r2SCAN shifted to the HSE06 gap predicts that Tutton salt Cs2Mg(SeO4)2·6H2O has an onset of direct absorption at 1 per μm of 6.96 eV, a calculated onset above band gap of 0.77 eV, an onset of direct absorption at 10 per μm of 7.42 eV, a direct absorption at 589 nm of 0.00 per μm and an efficiency of an ideal solar cell 0.5 μm thick by direct absorption of 0.0 %. r2SCAN shifted to the HSE06 gap gives Na2TmWO4(PO4) (Ibca) (remark: 4f levels left out) an onset of direct absorption at 1 per μm of 6.52 eV, a calculated onset above band gap of 0.05 eV, an onset of direct absorption at 10 per μm of 6.79 eV, a direct absorption at 589 nm of 0.00 per μm and an efficiency of an ideal solar cell 0.5 μm thick by direct absorption of 0.0 %. r2SCAN+rVV10 shifted to the HSE06 gap gives C15H15N5O3Zn (P-1) an onset of direct absorption at 1 per μm of 3.46 eV, a calculated onset above band gap of 0.04 eV, an onset of direct absorption at 10 per μm of 3.49 eV, a direct absorption at 589 nm of 0.00 per μm and an efficiency of an ideal solar cell 0.5 μm thick by direct absorption of 1.2 %. r2SCAN+U+rVV10 shifted to the HSE06 gap predicts that cesium scandium vanadium bromide (CsScVBr6) (P312) has an onset of direct absorption at 1 per μm of 3.30 eV, a calculated onset above band gap of 0.08 eV, an onset of direct absorption at 10 per μm of 3.40 eV, a direct absorption at 589 nm of 0.00 per μm and an efficiency of an ideal solar cell 0.5 μm thick by direct absorption of 1.3 %. r2SCAN shifted to the HSE06 gap gives lithium silver scandium fluoride (Li2AgScF6) (R3) an onset of direct absorption at 1 per μm of 6.21 eV, a calculated onset above band gap of 0.83 eV, an onset of direct absorption at 10 per μm of 6.65 eV, a direct absorption at 589 nm of 0.00 per μm and an efficiency of an ideal solar cell 0.5 μm thick by direct absorption of 0.0 %. r2SCAN+rVV10 shifted to the HSE06 gap gives cesium lithium rhenium chloride (CsLiReCl6) (P312) an onset of direct absorption at 1 per μm of 3.22 eV, a calculated onset above band gap of 0.09 eV, an onset of direct absorption at 10 per μm of 4.63 eV, a direct absorption at 589 nm of 0.00 per μm and an efficiency of an ideal solar cell 0.5 μm thick by direct absorption of 1.6 %. r2SCAN+U shifted to the HSE06 gap predicts that BiCrF5 (C2/c) has an onset of direct absorption at 1 per μm of 3.63 eV, a calculated onset above band gap of 0.15 eV, an onset of direct absorption at 10 per μm of 4.23 eV, a direct absorption at 589 nm of 0.00 per μm and an efficiency of an ideal solar cell 0.5 μm thick by direct absorption of 0.8 %. r2SCAN shifted to the HSE06 gap predicts that Ca2La3Sb3O14 (R-3m) has an onset of direct absorption at 1 per μm of 4.68 eV, a calculated onset above band gap of 0.39 eV, an onset of direct absorption at 10 per μm of 5.39 eV, a direct absorption at 589 nm of 0.00 per μm and an efficiency of an ideal solar cell 0.5 μm thick by direct absorption of 0.0 %.